Calculated properties

r²SCAN+rVV10 predicts that L12 VPd3 has a volume of the unit cell of 57.54 Å³ and a number of atoms in the cell of 4. GGA-PBE predicts that rhombohedral CdZn4SSe4 in R3m has a unit-cell volume (hexagonal axes) of 721.4 Å³ and a number of formula units Z of 3. r²SCAN+D3(BJ) gives orthorhombic ordered Sn0.25Si0.75O2 in Immm a unit cell volume of 211.0 Å³ and a number of atoms in the cell of 24. r²SCAN predicts that orthorhombic LuY2Ni3Pb3 in Amm2 has a unit cell volume (Z = 2) of 368.3 Å³. r²SCAN gives monoclinic ordered Mg0.5Hg0.5SiO3 in C2/c a cell volume V of 460.4 Å³ and a number of atoms in the cell of 40. DFT-LDA predicts that orthorhombic NdCu4P2 in Pnnm has a conventional cell volume (Z = 6) of 583.4 Å³ and a volume per atom of 13.89 Å³. LAK gives HfSnSi2O8 in I-4m2 a volume of the conventional unit cell of 257.7 Å³ and a number of atoms in the cell of 24. BEEF-vdW predicts that orthorhombic Hf2MnNi2 in Immm has a conventional cell volume of 158.1 Å³ and a number of atoms in the cell of 10. GGA-PBEsol gives rhombohedral AgNbS3 in R3c a volume of the conventional unit cell (hexagonal axes, Z = 6) of 588.8 Å³ and a volume per atom of 19.63 Å³. GGA-PBEsol gives MgHgZn2O4 in Pm a unit cell volume of 104.9 Å³, a number of atoms in the cell of 8 and a volume per atom of 13.12 Å³. MACE-MPA-0 (machine-learned potential) gives monoclinic Zr2TiNiSi4 in Pm a cell volume of 123.4 Å³ and a number of formula units Z of 1. GGA-PBEsol gives monoclinic Y2Ag2Mg3 in C2/m a volume of the conventional unit cell (Z = 2) of 317.1 Å³. r²SCAN gives hexagonal platinum in P63/mmc a cell volume (4 atoms) of 61.35 Å³. rigid-ion Morse (force field) gives tetragonal magnesium zirconate in I4/mcm a unit cell volume of 257.0 Å³ and a number of atoms in the cell of 20. GGA-PBEsol predicts that orthorhombic IrAsTe in Pca21 has a volume of the conventional unit cell (Z = 4) of 234.7 Å³ and a volume per atom of 19.56 Å³. r²SCAN gives tetragonal Sr4GeSi in P4/mmm a volume of the conventional unit cell of 222.8 Å³ and a number of formula units Z of 1.